r2SCAN meta-GGA run on C6Si3TaTi2 [No. 156] finished: cell volume = 142.5 Å³, number of formula units Z = 1
DFT (PBEsol) run on Na2Se3Ta2Te [No. 8] finished: cell volume = 335.4 Å³, number of formula units Z = 2
DFT (PBEsol) run on CdHgTe4Zn2 [No. 111] finished: cell volume = 247.7 Å³, number of formula units Z = 1, volume per atom = 30.96 Å³
rev-vdW-DF2 run on CaO3Ti [No. 99] finished: conventional cell volume (5 atoms) = 59.07 Å³
PET-OMat-S (machine-learned potential) run on BiSbY2 [No. 166] finished: unit cell volume (hexagonal axes) = 370.1 Å³, number of formula units Z = 3, volume per atom = 30.84 Å³
r2SCAN meta-GGA run on Hf5N6Zr [No. 193] finished: cell volume (24 atoms) = 280.6 Å³, volume per atom = 11.69 Å³
rigid-ion Morse (force field) run on Al4O12Ti2Zr [No. 148] finished: cell volume (hexagonal axes, 57 atoms) = 552.8 Å³, volume per atom = 9.697 Å³
DFT (PBEsol) run on simple cubic BaBiO3 finished: unit cell volume = 82.69 Å³, number of formula units Z = 1
HISS run on Ge2Ru4Si2TiZr2 [No. 71] finished: unit-cell volume = 338.6 Å³, number of atoms in the cell = 22, volume per atom = 15.39 Å³
r2SCAN meta-GGA run on C2TiV [No. 166] finished: cell volume V (hexagonal axes, Z = 3) = 113.6 Å³
r2SCAN meta-GGA run on ScCrWO6 [P42nm] finished: conventional cell volume (Z = 2) = 198.4 Å³
r2SCAN meta-GGA run on LiTaO3 [Cmcm] finished: unit cell volume (Z = 8) = 433.2 Å³, volume per atom = 10.83 Å³
PBE0 run on δ-NbNi3 finished: cell volume V (Z = 2) = 95.44 Å³
r2SCAN+rVV10 run on AgAu2P5Ti [No. 6] finished: unit cell volume (72 atoms) = 1243 Å³
r2SCAN meta-GGA run on La4O4Te3 [No. 38] finished: volume of the unit cell (Z = 2) = 517.4 Å³
r2SCAN meta-GGA run on Mo2WAl [P4/mmm] finished: unit cell volume = 62.02 Å³, number of atoms in the cell = 4